Computed values

Li₂Ba₄Si₄O₁₂Te (0 0 1) (I4̄2m, no. 121) / r2SCAN meta-GGA / specific surface energy 0.7 J/m²
AgMgNiF₆ (0 0 1) (C2/c, no. 15), terminated by half a layer of Ag, with 3 F beneath / r2SCAN+U / specific surface energy 0.7 J/m²
Sc₂PtPdGa₄ (0 1 0) (Amm2, no. 38), t_film = 8.4 Å / r2SCAN meta-GGA / specific surface energy 1.6 J/m²
TiTaN₂ (1 0 0) (P4/mmm, no. 123), terminated by half a layer of TaN, with TiN beneath / r2SCAN meta-GGA / specific surface energy 1.9 J/m²
BaFeN2 (Cmce), (010) surface, ending in Fe over 2 N / r2SCAN meta-GGA / specific surface energy 0.8 J/m²
YIn₇Ge₇O₂₄(CO₄) (P1, no. 1), (1 1̄ 0)-oriented surface / r2SCAN meta-GGA / specific surface energy 1.1 J/m²
Mg2Ni7 (C2/m), (11-1) surface / DFT (PBEsol) / specific surface energy 2.1 J/m²
TlCdCl3 (Pnma), (102) surface / r2SCAN+rVV10 / specific surface energy 0.3 J/m²
Mg₂Rh₃Te (101̄0) (P3̄m1, no. 164), terminated by half a layer of RhTe, with MgRh beneath / r2SCAN meta-GGA / specific surface energy 1.1 J/m²
BaMgAg (Pnma), (001) surface, 9.0 Å film / DFT (PBEsol) / specific surface energy 0.6 J/m²
AgAu2AsS4 (I-42m), (114) surface / r2SCAN meta-GGA (remark: perhaps lowered by a distortion) / specific surface energy 0.0 J/m²
Sc₂AuZn (2 1 1) (P4/mmm, no. 123) / r2SCAN+rVV10 / specific surface energy 1.7 J/m²